Calculations on monoclinic Li4 Ni1 O6 Ru1 [C2] with DFT-HSE06 yield a sizes of the largest moments within atomic spheres (Ru) of 1.62 μB, a sizes of the largest moments within atomic spheres (Ni) of 0.94 μB and a sizes of the largest moments within atomic spheres (O) of 0.23 μB.

With DFT-HSE06, we obtain for triclinic Cl6 Rb1 Ti1 Tl2 [P-1] a sizes of the largest moments within atomic spheres (Ti) of 0.82 μB.

Calculations on monoclinic In2 S8 Ti3 [C2/m] with DFT-HSE06 yield a sizes of the largest moments within atomic spheres (Ti) of 0.72 μB.

Calculations on triclinic Na4 Ni5 O10 [P-1] with DFT-HSE06 yield a sizes of the largest moments within atomic spheres (Ni) of 1.69 μB and a sizes of the largest moments within atomic spheres (O) of 0.13 μB.

Calculations on monoclinic Fe7 O15 Ti3 [Cc] with DFT-HSE06 yield a sizes of the largest moments within atomic spheres (Fe) of 3.98 μB and a sizes of the largest moments within atomic spheres (O) of 0.21 μB.

Calculations on monoclinic MgCoP2O7 (magnesium cobalt pyrophosphate) [P21/c] with DFT-HSE06 yield a sizes of the largest moments within atomic spheres (Co) of 2.65 μB.

Calculations on orthorhombic Mg1 Mn1 O6 Si1 Zn1 [Cmce] with DFT-HSE06 yield a sizes of the largest moments within atomic spheres (Mn) of 2.54 μB and a sizes of the largest moments within atomic spheres (O) of 0.13 μB.

Calculations on monoclinic Ca2 O6 Sc1 W1 [P21/c] with DFT-HSE06 yield a sizes of the largest moments within atomic spheres (W) of 0.42 μB.